Computed values

Compound, Space group, Theory, Result, expt.
CaFeAuP, P4/nmm, r2SCAN meta-GGA, energy above the convex hull 28 meV per atom; E_coh per atom 4.12 eV atom⁻¹; Fermi-level density of states 0.38 per eV per atom; unrenormalised electronic heat capacity coefficient 3.60 mJ/(mol K²); ρ 7.18 g/cm^3; formation energy with SOC -0.737 eV atom⁻¹, -
W10O29, P2/m, r2SCAN meta-GGA, energy above the convex hull 4 meV per atom; E_coh per atom 6.46 eV atom⁻¹; Fermi-level density of states 0.10 per eV per atom; unrenormalised electronic heat capacity coefficient 9.0 mJ/(mol K²); ρ 7.10 g/cm^3; formation energy with SOC -2.296 eV atom⁻¹, "density = 7.16 g/cm³ (β-tungsten oxide (WO2.9), monoclinic, X-ray), formation enthalpy = -2.15 eV/atom (monoclinic)"
YCo2Sb2, P4/nmm, r2SCAN meta-GGA, energy above the convex hull 207 meV per atom; E_coh per atom 4.12 eV atom⁻¹; Fermi-level density of states 0.52 per eV per atom; unrenormalised electronic heat capacity coefficient 6.10 mJ/(mol K²); ρ 7.97 g/cm^3; formation energy with SOC -0.388 eV atom⁻¹, -
Ca5MgAu6, Immm, r2SCAN meta-GGA, energy above the convex hull 47 meV per atom; E_coh per atom 3.49 eV atom⁻¹; Fermi-level density of states 0.60 per eV per atom; unrenormalised electronic heat capacity coefficient 17.0 mJ/(mol K²); ρ 8.65 g/cm^3; formation energy with SOC -0.773 eV atom⁻¹, -
Y4InC2Bi, P-6m2, r2SCAN meta-GGA, energy above the convex hull 96 meV per atom; E_coh per atom 5.19 eV atom⁻¹; Fermi-level density of states 0.25 per eV per atom; unrenormalised electronic heat capacity coefficient 4.72 mJ/(mol K²); ρ 6.38 g/cm^3; formation energy with SOC -0.635 eV atom⁻¹, -
ThNb3O9, P21/m, r2SCAN meta-GGA, energy above the convex hull 32 meV per atom; E_coh per atom 7.05 eV atom⁻¹; Fermi-level density of states 0.10 per eV per atom; unrenormalised electronic heat capacity coefficient 3.1 mJ/(mol K²); ρ 6.39 g/cm^3; formation energy with SOC -3.144 eV atom⁻¹, -
Ti2AsSe6, C2/m, r2SCAN+rVV10, energy above the convex hull 52 meV per atom; E_coh per atom 4.09 eV atom⁻¹; Fermi-level density of states 0.28 per eV per atom; unrenormalised electronic heat capacity coefficient 6.03 mJ/(mol K²); ρ 5.15 g/cm^3, -
MgFeSb, P4/nmm, r2SCAN meta-GGA, energy above the convex hull 122 meV per atom; E_coh per atom 3.14 eV atom⁻¹; Fermi-level density of states 0.10 per eV per atom; unrenormalised electronic heat capacity coefficient 0.69 mJ/(mol K²); ρ 5.76 g/cm^3; formation energy with SOC -0.164 eV atom⁻¹, -